Computed values

[optB86b-vdW] EuCdGeSe4 (#40): cell volume = 747.0 Å³, number of atoms in the cell = 28, volume per atom = 26.68 Å³
[GFN1-xTB (tight binding)] WNbS2Se2 (#156): cell volume = 105.5 Å³, number of atoms in the cell = 6
[r2SCAN+U] MgV2O4 (#88): cell volume (28 atoms) = 299.3 Å³
[hybrid DFT (HSE06)] RuNiCu3Al5 (#99): cell volume = 129.7 Å³, number of atoms in the cell = 10